DFT results

Calculations on magnesium zinc tin sulfide (Mg₂₃Zn₈SnS₃₂) (P-42m) with r²SCANh yield a conventional cell volume (64 atoms) of 1416 Å³.
With r²SCAN, we obtain for FeGa3 (P63/mmc) a unit cell volume of 117.3 Å³, a number of atoms in the cell of 8 and a volume per atom of 14.66 Å³.
With MACE-MPA-0 (machine-learned potential), we obtain for niobium oxide (NbO₂) (Pbca) a unit-cell volume (24 atoms) of 271.5 Å³.
With MACE-MPA-0 (machine-learned potential), we obtain for Cu2InAlO4 (P-3m1) a unit cell volume of 98.16 Å³ and a number of formula units Z of 1.
Calculations on Pb2SeTe (Pmn21) with vdW-DF-cx yield a unit-cell volume (8 atoms) of 255.7 Å³.
With PET-OMAD-S (machine-learned potential), we obtain for indium gallium telluride (InGaTe₃) (P2₁/c) a volume of the unit cell of 653.3 Å³ and a number of atoms in the cell of 20.
With HSE, we obtain for CdHg₃S₃Te (R3m) a volume of the conventional unit cell (hexagonal axes) of 675.1 Å³ and a number of formula units Z of 3.
Calculations on Ga₄AlP₂As₃ (R3m) with DFT-LDA yield a unit-cell volume (hexagonal axes) of 637.0 Å³, a number of formula units Z of 3 and a volume per atom of 21.23 Å³.
Calculations on rock-salt TiC (Fm-3m) with GGA-PBEsol yield a conventional cell volume of 79.12 Å³ and a number of formula units Z of 4.
With r²SCAN, we obtain for pseudowollastonite-type SrGeO₃ (C2/c) a unit cell volume (60 atoms) of 958.8 Å³.
Calculations on thulium platinum nickel phosphide (Tm₂Pt₆Ni₂P) (Amm2) with GGA-PBE yield a conventional cell volume of 368.3 Å³ and a number of atoms in the cell of 22.
With GGA-PBE, we obtain for lanthanum yttrium lutetium oxide (La₂Y₃LuO₉) (Cm) a cell volume V of 444.3 Å³, a number of atoms in the cell of 30 and a volume per atom of 14.81 Å³.